DFT results

Crystal & Space group & Functional & B/G ratio & Longitudinal wave speed c$_{L}$ [km/s] & Shear sound velocity [km/s] & Average elastic wave velocity v$_{m}$ [km/s] & Debye temperature [K] & κ$_{min}$ [W/m·K] \\
\hline
RbAg3S2 & C2/m & r²SCAN & 2.73 & 3.09 & 1.54 & 1.72 & 180 & 0.42 \\